Calculated properties

| Crystal | Space group | Functional | Remark | Result |
|---|---|---|---|---|
| F-43m ZnSe(100) on P-4m2 Ga2AsP(001) [zincblende (100)], fit 4 | - | r2SCAN+rVV10 | not checked against measurements | VBO (ZnSe relative to Ga₂AsP) -0.30 eV; CBO (ZnSe relative to Ga₂AsP) 0.09 eV |
| orthorhombic MgZn₃S₂Se₂ | Pmm2, orthorhombic | PBEsol | - | G_Hill 25.95 GPa; VRH Young's modulus 68.84 GPa; ν_VRH 0.326; longitudinal wave speed cL in a polycrystal 4.863 km/s; shear sound speed (polycrystalline) 2.470 km/s |
| orthorhombic BaYAgSe₂S | Cmcm, orthorhombic | r2SCAN+rVV10 | - | formation energy per atom -1.87 eV per atom |
| cubic Cu₂NiMn₃O₈ | P4₃32, cubic | r2SCAN+U | - | calculated smallest direct band-gap energy Eg,dir 0.14 eV |